First-principles data

Ni4PtAl5 (P4/mmm)
functional: MACE-MPA-0 (machine-learned potential)
cell volume (10 atoms): 125.1 Å³

Nb6Mo5Pt (Immm, no. 71)
functional: DFT-PBEsol
cell volume: 390.7 Å³
number of formula units Z: 2

MnCu2 (Cmcm, no. 63)
functional: MACE-MPA-0 (machine-learned potential)
cell volume: 153.9 Å³
number of atoms in the cell: 12

Ga2SeS (P3m1, no. 156)
functional: HSE06+D3
cell volume: 188.8 Å³
number of formula units Z: 2